| Formula | Symmetry | Theory | Calculated band gap [eV] |
|---|---|---|---|
| rhombohedral LaS2Tl | R-3m, No. 166 | HSE06 | 2.69 |
| monoclinic CoO4Zr | P2/c, No. 13 | r2SCAN | 0.27 |